DFT results

Crystal & Space group & Method & Result \\
\hline
Zn₂EuGe₂ & I4/mmm & DFT-PBEsol & volume of the unit cell (10 atoms) 188.4 Å³ \\
211 MAX phase AlNb₂C & - & MACE-MPA-0 (machine-learned potential) & unit cell volume 118.3 Å³; number of atoms in the cell 8 \\
HfInYTe₅ & P1̄ & r2SCAN+rVV10 & unit-cell volume 1084 Å³; number of formula units Z 4; volume per atom 33.88 Å³ \\
Ge₈S₃Se₄Te & P4/mmm & DFT-r2SCAN & conventional cell volume 349.5 Å³; number of formula units Z 1 \\
MgVSiO4 & Cmcm & DFT-r2SCAN & unit cell volume 299.3 Å³; number of atoms in the cell 28 \\
ThPaSbTe & F-43m & r2SCAN+rVV10 & unit cell volume 441.9 Å³; number of formula units Z 4 \\
SnCsSbBr₆ & P312 & DFT-PBEsol & unit cell volume 378.8 Å³; number of formula units Z 1 \\
Zn₄HgS₃Se₂ & R3m & PET-MAD-S 1.6+D3(BJ) (machine-learned potential) & unit-cell volume (hexagonal axes) 650.9 Å³; number of atoms in the cell 30; volume per atom 21.70 Å³ \\
In₂SnS₂Te₂ & I4̄m2 & DFT-PBE & unit cell volume (Z = 2) 393.5 Å³; volume per atom 28.11 Å³ \\
VRbOBr₄ & C2 & r2SCAN+rVV10 & cell volume V 384.9 Å³; number of formula units Z 2 \\
InCd₃ & Pm3̄m & DFT-PBEsol & volume of the unit cell (4 atoms) 87.90 Å³ \\
In₅P₂As₂Sb & R3m & SevenNet-0 (machine-learned potential) & volume of the conventional unit cell (hexagonal axes) 886.9 Å³; number of atoms in the cell 30 \\
Pb₄S₃Se & R3̄m & PET-MAD-S 1.6 (machine-learned potential) & unit cell volume (hexagonal axes) 658.9 Å³; number of atoms in the cell 24 \\
strontium aluminum niobate (Sr₂AlNbO₆) & Fm3̄m & r2SCAN+rVV10 & unit cell volume (Z = 4) 468.8 Å³ \\
Si₅C & P3m1 & MS-PBEl & volume of the conventional unit cell 101.7 Å³; number of formula units Z 1 \\
mercury sulfide (HgS) & P3m1 & SevenNet-0 (machine-learned potential) & cell volume (16 atoms) 434.3 Å³ \\
CuAg₂SbSe₄ & I4̄ & DFT-r2SCAN & volume of the conventional unit cell (Z = 2) 413.0 Å³ \\
chalcopyrite silver indium telluride & - & DFT-PBE & cell volume (Z = 4) 560.9 Å³; volume per atom 35.05 Å³ \\
MoAlO₃ & P6₃/mmc & r2SCAN+U & cell volume (10 atoms) 105.7 Å³ \\
Bi₂Ba₃O & Pbam & r2SCAN+rVV10 & conventional cell volume 840.2 Å³; number of formula units Z 4 \\
ZrAg₂Cl₆ & R3̄ & DFT-r2SCAN & unit cell volume (hexagonal axes) 679.5 Å³; number of atoms in the cell 27 \\
In2Al3GaP3As3 & P1 & DFT-PBEsol & volume of the unit cell 277.8 Å³; number of atoms in the cell 12; volume per atom 23.15 Å³ \\
TlZnTa₄C₂ & P6̄m2 & PET-OMAD-S (machine-learned potential) & unit cell volume 118.0 Å³; number of atoms in the cell 8; volume per atom 14.75 Å³ \\
tungsten mononitride (WN) & P6₃/mmc & DFT-PBE & conventional cell volume (8 atoms) 82.35 Å³ \\
In₄Na₃K₂I₉ & I4/mmm & r2SCAN+rVV10 & unit cell volume 1404 Å³; number of formula units Z 2 \\
Zr₂FeLiO₆ & R3 & OFR2 & unit cell volume (hexagonal axes, 30 atoms) 341.0 Å³ \\
Rb5NaO2Te & P4/mmm & DFT-PBEsol & cell volume V (Z = 1) 312.1 Å³ \\
Nb2S3Te & P3m1 & vdW-DF-C09 & volume of the unit cell 122.7 Å³; number of formula units Z 1; volume per atom 20.44 Å³ \\
Sc2InN3 & P-3m1 & MACE-MPA-0 (machine-learned potential) & cell volume V 72.02 Å³; number of atoms in the cell 6; volume per atom 12.00 Å³ \\
SnMg₆SiNF & F4̄3m & LDA+SOC & unit cell volume (Z = 4) 632.3 Å³ \\
α-manganese selenide & Fm3̄m & DFT-r2SCAN & unit-cell volume 159.4 Å³; number of atoms in the cell 8; volume per atom 19.93 Å³ \\
ScCuSe2 & P3m1 & DFT-PBEsol & volume of the conventional unit cell (Z = 1) 80.93 Å³ \\